Calculated properties

Task: estimate the MACE-MPA-0 (machine-learned potential) result for the zirconium copper germanide ZrCuGe (No. 129).
Answer: unit cell volume (6 atoms) 99.37 Å³